Ta3SiTe6 in Pnma, no. 62 by r2SCAN+rVV10 -> density 8.52 g/cm^3, E_compound − E_competing phases -1 meV/atom, crystal binding energy relative to isolated atoms 4.93 eV/atom, Fermi-level density of states 0.37 per eV per atom
PdSi3P4 in I-42m, no. 121 by r2SCAN+rVV10 -> density 3.60 g/cm^3, E_compound − E_competing phases 34 meV/atom, crystal binding energy relative to isolated atoms 4.39 eV/atom
silicon oxynitride glass (N/(N+O) = 0.34) by r2SCAN+rVV10 (remark: a learned potential made the glass) -> density 2.489 g/cm^3, modulus of elasticity 116 GPa, average cation coordination number 3.98, mean bond length ⟨d⟩ 1.671 Å, formation energy -2.20 eV/atom
CuMg4O5 in C2 by r2SCAN+U -> density 4.27 g/cm^3, E_compound − E_competing phases 20 meV/atom
MgxCu1−xO (x = 0.625) in Fm-3m, no. 225, random solid solution by r²SCAN (remark: The cell didn't keep the structure that is given, since it was strained by 6%, so its values are those of a distorted form) -> density 4.84 g/cm^3
Al5P2AsSb2 in R3m, no. 160 by r²SCAN -> density 3.510 g/cm^3, mean NN distance 2.454 Å, a-axis lattice constant 4.095 Å, c-axis length 50.37 Å, average Al-site bond length (4 nearest neighbors) 2.514 Å
Mn3Si in P6_3/mmc, no. 194 by r²SCAN -> density 6.36 g/cm^3, E_compound − E_competing phases 76 meV/atom, crystal binding energy relative to isolated atoms 3.80 eV/atom, Fermi-level density of states 0.49 per eV per atom [experiment: Mn3Si (cubic, Fm-3m): density = 6.6 g/cm³]
As0.06Se0.94 glass by r2SCAN+rVV10 (remark: a learned potential made the glass) -> density 4.21 g/cm^3
CaO2 in C2/c, no. 15 by r²SCAN -> density 3.126 g/cm^3, mean NN distance 1.801 Å, a-axis lattice constant 6.788 Å, b-axis length 3.647 Å, c-axis length 7.013 Å, conventional-cell β 118.1 ° [experiment: CaO2 (I4/mmm): density = 3.23 g/cm³]
orthorhombic ZnGeN2 by r²SCAN -> density 6.07 g/cm^3, E_compound − E_competing phases -229 meV/atom, crystal binding energy relative to isolated atoms 4.07 eV/atom
In0.61Si0.25Ga0.14O1.625 glass by r2SCAN+rVV10 (remark: a learned potential made the glass) -> density 5.577 g/cm^3, modulus of elasticity 92.311 GPa, average cation coordination number 5.070, mean bond length ⟨d⟩ 2.016 Å, formation energy -2.143 eV/atom
Si0.65Ge0.24Zr0.11O2 glass by r2SCAN+rVV10 (remark: a learned potential made the glass) -> density 2.817 g/cm^3, modulus of elasticity 63.868 GPa, average cation coordination number 4.154, mean bond length ⟨d⟩ 1.707 Å, formation energy -2.722 eV/atom
PdZn2 in C2/c by r²SCAN -> density 9.38 g/cm^3
Ge0.35Sb0.21Te0.13S0.31 glass by r2SCAN+rVV10 (remark: a learned potential made the glass) -> density 4.681 g/cm^3, modulus of elasticity 31.882 GPa, mean coordination 2.937, mean bond length ⟨d⟩ 2.536 Å, formation energy -0.065 eV/atom
Gd2UHfO8 in Pmm2 by r²SCAN -> density 9.60 g/cm^3, E_compound − E_competing phases 57 meV/atom, crystal binding energy relative to isolated atoms 7.20 eV/atom
Sc32O8N24H in Fmm2, no. 42, without spin polarization by r²SCAN -> density 4.37 g/cm^3, crystal binding energy relative to isolated atoms 6.58 eV/atom, Fermi-level density of states 0.163 per eV per atom
K2Sc6Se6S3 in P6_3/mcm, no. 193 by r²SCAN -> density 3.71 g/cm^3, E_compound − E_competing phases 29 meV/atom, crystal binding energy relative to isolated atoms 4.91 eV/atom, Fermi-level density of states 0.29 per eV per atom
Sr3Rh4As4 in I-43m, no. 217 by r²SCAN -> density 7.03 g/cm^3
AlTi3N5 in Cm, no. 8 by r²SCAN -> density 4.19 g/cm^3, crystal binding energy relative to isolated atoms 6.18 eV/atom
Co21B6Sb2 in Fm-3m by r²SCAN -> density 8.87 g/cm^3, crystal binding energy relative to isolated atoms 4.96 eV/atom, Fermi-level density of states 0.88 per eV per atom
Sr2LaIrO6 in P21/c by r²SCAN -> density 6.79 g/cm^3
Ge0.25Si0.39S0.36 glass by r2SCAN+rVV10 (remark: a learned potential made the glass) -> density 2.98 g/cm^3
non-crystalline Fe0.69Ni0.16B0.15 by r²SCAN (remark: a learned potential made the glass) -> density 7.63 g/cm^3
Sc2O2Se in P-3m1, no. 164 by r2SCAN+rVV10 -> density 4.70 g/cm^3, E_compound − E_competing phases 11 meV/atom, crystal binding energy relative to isolated atoms 6.64 eV/atom